Calculated properties

formula & space group & functional & result \\
\hline
Eu2Cr2O7 & C2/m & r²SCAN+U & number of electrons in occupied 2p states per O atom 4.8; centre of gravity of the occupied O 2p states with respect to the Fermi energy -4.10 eV \\
pyrochlore Pt2Eu2O7 & - & DFT (r2SCAN) & number of electrons in occupied 2p states per O atom 4.8; centre of gravity of the occupied O 2p states with respect to the Fermi energy -3.64 eV \\
tetragonal Mn6La2BaSi6 & I4/mmm & DFT (r2SCAN) & number of electrons in occupied 3d states per Mn atom 5.6; centre of gravity of the occupied Mn 3d states with respect to the Fermi energy -3.16 eV; number of electrons in occupied 3p states per Si atom 3.4; centre of gravity of the occupied Si 3p states with respect to the Fermi energy -2.83 eV \\
orthorhombic Sn2Al3La3 & Cmcm & DFT (r2SCAN) & number of electrons in occupied 5s states per Sn atom 1.2; centre of gravity of the occupied Sn 5s states with respect to the Fermi energy -7.99 eV; number of electrons in occupied 5p states per Sn atom 2.8; centre of gravity of the occupied Sn 5p states with respect to the Fermi energy -2.64 eV \\
orthorhombic VMgO3 & Pnma & r²SCAN+U & number of electrons in occupied 3d states per V atom 2.9; band center ε_3d − E_VBM of occupied V states -3.67 eV; number of electrons in occupied 2p states per O atom 5.1; band center ε_2p − E_VBM of occupied O states -3.76 eV \\
monoclinic In2Ca8Ge & C2/m & DFT (r2SCAN) & number of electrons in occupied 4p states per Ge atom 4.3; centre of gravity of the occupied Ge 4p states with respect to the Fermi energy -1.95 eV \\
monoclinic Ga2MnBr4Cl4 & C2/m & r²SCAN+U+rVV10 & number of electrons in occupied 3d states per Mn atom 5.2; band center ε_3d − E_VBM of occupied Mn states -2.89 eV; number of electrons in occupied 4s states per Ga atom 0.9; band center ε_4s − E_VBM of occupied Ga states -7.63 eV; number of electrons in occupied 4p states per Ga atom 1.6; number of electrons in occupied 4p states per Br atom 5.3 \\
orthorhombic Bi2CdBa2 & Ibam & r²SCAN+rVV10 & number of electrons in occupied 6p states per Bi atom 4.8; band center ε_6p − E_VBM of occupied Bi states -1.55 eV \\
orthorhombic Pt5Pd5Ba2 & Pmmm & DFT (r2SCAN) & number of electrons in occupied 5p states per Ba atom 6.0; centre of gravity of the occupied Ba 5p states with respect to the Fermi energy -12.64 eV; number of electrons in occupied 4d states per Pd atom 9.3; centre of gravity of the occupied Pd 4d states with respect to the Fermi energy -2.54 eV; number of electrons in occupied 5d states per Pt atom 9.0; centre of gravity of the occupied Pt 5d states with respect to the Fermi energy -2.88 eV \\
triclinic C10H9Mo2N3O8 & P-1 & r²SCAN+rVV10 & number of electrons in occupied 4d states per Mo atom 3.4; band center ε_4d − E_VBM of occupied Mo states -4.41 eV; number of electrons in occupied 2p states per C atom 2.7; band center ε_2p − E_VBM of occupied C states -4.98 eV; number of electrons in occupied 2p states per O atom 4.7; band center ε_2p − E_VBM of occupied O states -2.88 eV \\
monoclinic C6H14Mo2N2O8S4Zn & P2_1 & r²SCAN+rVV10 & number of electrons in occupied 4d states per Mo atom 4.3; band center ε_4d − E_VBM of occupied Mo states -3.05 eV; number of electrons in occupied 2p states per C atom 2.4; band center ε_2p − E_VBM of occupied C states -5.53 eV; number of electrons in occupied 2p states per O atom 4.8; band center ε_2p − E_VBM of occupied O states -3.95 eV \\
monoclinic Gd3La13O24 & C2 & DFT (r2SCAN) & number of electrons in occupied 4f states per Gd atom 7.1; band center ε_4f − E_VBM of occupied Gd states -1.96 eV; number of electrons in occupied 2p states per O atom 4.8; band center ε_2p − E_VBM of occupied O states -1.15 eV \\
hexagonal AlHf3B8 & P6/mmm & DFT (r2SCAN) & number of electrons in occupied 5d states per Hf atom 3.0; centre of gravity of the occupied Hf 5d states with respect to the Fermi energy -3.98 eV; number of electrons in occupied 3p states per Al atom 1.4; centre of gravity of the occupied Al 3p states with respect to the Fermi energy -8.15 eV; number of electrons in occupied 2p states per B atom 2.6; centre of gravity of the occupied B 2p states with respect to the Fermi energy -5.20 eV \\
monoclinic double perovskite TaLuSr2O6 & - & DFT (r2SCAN) & number of electrons in occupied 2p states per O atom 5.1; band center ε_2p − E_VBM of occupied O states -1.87 eV \\
hexagonal AgMgLa & P-62m & DFT (r2SCAN) & number of electrons in occupied 5d states per La atom 2.5; centre of gravity of the occupied La 5d states with respect to the Fermi energy -1.53 eV; number of electrons in occupied 4f states per La atom 0.1; centre of gravity of the occupied La 4f states with respect to the Fermi energy -1.19 eV; number of electrons in occupied 4d states per Ag atom 9.8; centre of gravity of the occupied Ag 4d states with respect to the Fermi energy -5.29 eV \\
orthorhombic MgY4Ge4 & Pnma & DFT (r2SCAN) & number of electrons in occupied 4d states per Y atom 2.1; centre of gravity of the occupied Y 4d states with respect to the Fermi energy -2.44 eV; number of electrons in occupied 4s states per Ge atom 1.4; centre of gravity of the occupied Ge 4s states with respect to the Fermi energy -8.81 eV; number of electrons in occupied 4p states per Ge atom 3.2; centre of gravity of the occupied Ge 4p states with respect to the Fermi energy -2.66 eV \\
Mn3In2F8 & C2/m & r²SCAN+U+rVV10 & number of electrons in occupied 2p states per F atom 5.7; band center ε_2p − E_VBM of occupied F states -4.92 eV \\
tetragonal Ga2MgS4 & I-42m & DFT (r2SCAN) & number of electrons in occupied 4s states per Ga atom 1.0; band center ε_4s − E_VBM of occupied Ga states -7.34 eV; number of electrons in occupied 4p states per Ga atom 1.7; number of electrons in occupied 3p states per S atom 4.8; band center ε_3p − E_VBM of occupied S states -2.15 eV \\
KLaMo2O8 & P-3m1 & DFT (r2SCAN) & number of electrons in occupied 4d states per Mo atom 3.4; band center ε_4d − E_VBM of occupied Mo states -3.08 eV; number of electrons in occupied 2p states per O atom 4.7; band center ε_2p − E_VBM of occupied O states -1.39 eV \\
monoclinic Ag3Y2SbSe6 & C2/m & DFT (r2SCAN) & number of electrons in occupied 4p states per Se atom 4.8; band center ε_4p − E_VBM of occupied Se states -3.01 eV \\
orthorhombic PtRhLa2Si4 & Amm2 & DFT (r2SCAN) & number of electrons in occupied 5d states per La atom 2.3; centre of gravity of the occupied La 5d states with respect to the Fermi energy -2.79 eV; number of electrons in occupied 4f states per La atom 0.2; centre of gravity of the occupied La 4f states with respect to the Fermi energy -2.19 eV; number of electrons in occupied 4d states per Rh atom 8.4; centre of gravity of the occupied Rh 4d states with respect to the Fermi energy -3.20 eV \\
V2Ni3 & Cmcm & DFT (r2SCAN) & number of electrons in occupied 3d states per V atom 4.0; centre of gravity of the occupied V 3d states with respect to the Fermi energy -2.18 eV; number of electrons in occupied 3d states per Ni atom 8.8; centre of gravity of the occupied Ni 3d states with respect to the Fermi energy -2.39 eV \\
monoclinic Bi2Ba6PTe & P2_1/c & r²SCAN+rVV10 & number of electrons in occupied 3p states per P atom 5.0; centre of gravity of the occupied P 3p states with respect to the Fermi energy -2.06 eV; number of electrons in occupied 5s states per Te atom 1.9; centre of gravity of the occupied Te 5s states with respect to the Fermi energy -11.47 eV; number of electrons in occupied 5p states per Te atom 5.4; centre of gravity of the occupied Te 5p states with respect to the Fermi energy -3.34 eV \\
cubic AlGaPtRu & F-43m & DFT (r2SCAN) & number of electrons in occupied 4d states per Ru atom 7.7; centre of gravity of the occupied Ru 4d states with respect to the Fermi energy -2.94 eV; number of electrons in occupied 5d states per Pt atom 9.0; centre of gravity of the occupied Pt 5d states with respect to the Fermi energy -5.08 eV; number of electrons in occupied 4s states per Ga atom 0.9; centre of gravity of the occupied Ga 4s states with respect to the Fermi energy -8.94 eV \\